Formula; Functional; Remark; Result
LaGaO3/CaHfO3 on SrTiO3(001); a dielectric-dependent hybrid + SOC; -; "hole barrier from the first layer into the second 0.255 eV; computed first layer's gap 5.78 eV; computed second layer's gap 6.71 eV"
junction between GaPSb (68.75% Sb) and AlPSb (62.5% Sb), pseudomorphic on InP(001); HSE06 + SOC; -; "hole barrier from the first layer into the second 0.485 eV; computed second layer's gap 1.383 eV"
junction between Zn₀.₆₂₅Cd₀.₃₇₅S₀.₅₆₂₅Se₀.₄₃₇₅ and AlAsP (31.25% P), pseudomorphic on GaAs(110); HSE06 + SOC; -; "hole barrier from the first layer into the second -0.660 eV; computed first layer's gap 2.27 eV; computed second layer's gap 1.98 eV"
junction between AgNbO₃ and PbHf₀.₇₅Ge₀.₂₅O₃, pseudomorphic on AgNbO₃(001); a dielectric-dependent hybrid + SOC; -; "hole barrier from the first layer into the second -0.146 eV; computed first layer's gap 2.26 eV; computed second layer's gap 3.03 eV"
junction between PbZr₀.₂₅Hf₀.₇₅O₃ and Sr₀.₅Pb₀.₅SnO₃, pseudomorphic on Sr₀.₅Pb₀.₅SnO₃(001); a dielectric-dependent hybrid + SOC; -; "hole barrier from the first layer into the second 0.382 eV; computed first layer's gap 3.474 eV; computed second layer's gap 3.290 eV"
β-Ga2O3/β-Al0.5In0.25Ga1.25O3 on β-Al0.5Ga1.5O3(001); a dielectric-dependent hybrid + SOC; this method failed a lab check: barrier for holes; hole barrier from the first layer into the second -0.065 eV
Sr0.5Pb0.5Zr0.5Sn0.5O3/SrZrO3 on KTaO3(001); a dielectric-dependent hybrid + SOC; -; "hole barrier from the first layer into the second 1.134 eV; computed first layer's gap 4.127 eV; computed second layer's gap 5.897 eV"
junction between β-(Al0.125Ga0.875)2O3 and β-Al0.75In0.5Ga0.75O3, pseudomorphic on β-(Al0.125Ga0.875)2O3(001); a dielectric-dependent hybrid + SOC; this method failed a lab check: barrier for holes; hole barrier from the first layer into the second -0.141 eV
GaAs/ZnSe0.75Te0.25 on GaAs(110); HSE06 + SOC; -; "hole barrier from the first layer into the second 0.480 eV; computed first layer's gap 1.30 eV; computed second layer's gap 1.95 eV"
junction between β-(Al0.375Ga0.625)2O3 and β-(Al0.125Ga0.875)2O3, pseudomorphic on β-(Al0.125Ga0.875)2O3(010); a dielectric-dependent hybrid + SOC; this method failed a lab check: barrier for holes; hole barrier from the first layer into the second -0.00352 eV
junction between BaHf₀.₇₅Ti₀.₂₅O₃ and KNbO₃, pseudomorphic on LaAl₀.₂₅Lu₀.₇₅O₃(001); a dielectric-dependent hybrid + SOC; -; "hole barrier from the first layer into the second -0.571 eV; computed first layer's gap 4.488 eV; computed second layer's gap 2.728 eV"
junction between Si₀.₇₅Ge₀.₁₅₆₂₅Sn₀.₀₉₃₇₅ and Ge, pseudomorphic on Si₀.₃₄₃₇₅Ge₀.₆₅₆₂₅(001); HSE06 + SOC; -; "hole barrier from the first layer into the second -0.488 eV; computed first layer's gap 0.811 eV; computed second layer's gap 0.697 eV"